Simulation summary

Zn2PbCs2S4 (C2/m, #12) by rSCAN (remark: doubtful: it includes the strain energy of another functional's geometry) -> ΔHf -1.05 eV atom⁻¹
2H-NbSe2 (P63/mmc) by r2SCAN+rVV10 -> pressure derivative of the highest mode frequency 3.0 cm-1/GPa, mode Grüneisen parameter γ(ω_max) 0.36, γ_min for phonon modes with ω ≥ 50 cm-1 0.2, bulk modulus (K) 36 GPa; vs expt.: bulk modulus 41 GPa
anhydrous lithium hydroxide (LiOH) (P4/nmm, #129) by hybrid DFT (HSE06) -> calculated direct band gap 6.15 eV
C16H14FeN2O4S (P-1, #2) by r2SCAN+rVV10 -> C 2p electron count per atom (filled states) 2.6, normalized first moment of the occupied C 2p projected density of states about the VBM -5.71 eV, O 2p electron count per atom (filled states) 4.5, normalized first moment of the occupied O 2p projected density of states about the VBM -5.60 eV, S 3p electron count per atom (filled states) 4.4, normalized first moment of the occupied S 3p projected density of states about the VBM -2.20 eV
K2PO4 (P2_1/c, #14) by DFT (r2SCAN) -> K 3p electron count per atom (filled states) 6.0, normalized first moment of the occupied K 3p projected density of states about the VBM -11.34 eV, P 3p electron count per atom (filled states) 1.1, normalized first moment of the occupied P 3p projected density of states about the VBM -4.36 eV, O 2p electron count per atom (filled states) 4.9, normalized first moment of the occupied O 2p projected density of states about the VBM -2.45 eV
SnAuCsSe3 (C2/m, #12) by r2SCAN+rVV10 -> electron mass parallel to the b-axis 0.24 m₀, me* (3° from [100]) 0.52 m₀, electron mass 3° off the ab-plane normal 2.5 m₀
Cs2Zr11Al3Sb2 (I4/mmm) by DFT (r2SCAN) -> mean atomic volume 29.5 Å^3/atom
In2Zn2Mg2Sr (R-3m, #166) by DFT (r2SCAN) -> mean atomic volume 24.2 Å^3/atom
HfCs2Te3 (Cmcm, #63) by r2SCAN+rVV10 shifted to the HSE06 gap -> calculated absorption edge offset above Eg 0.00 eV, direct-transition absorption onset at α = 10 × 10⁴ cm⁻¹ 1.67 eV, 589 nm absorption coefficient due to k-conserving transitions 5.6 per μm, ideal solar conversion efficiency of a 0.5 micron thick PV cell without phonon-assisted absorption 30.3 %
UTe4Br5 (P-1) by r2SCAN+rVV10 -> energy separation to the next valence band of the same spin 0.00 eV
AlZn3Hf2 (Fmmm, #69) by DFT (r2SCAN) -> electric field gradient (EFG) Vzz at aluminum nuclei 2.16 ×10²¹ V/m², EFG asymmetry (Al) 0.00, Al quadrupolar coupling magnitude 7.67 MHz, frequency of the uppermost Al NQR line 2.30 MHz
(NH4)2Fe3(P2O7)2·2H2O (P2_1/c, #14) by r2SCAN+U+rVV10 -> me* (9° from [100]) 35 m₀, electron mass 9° off the ab-plane normal 42 m₀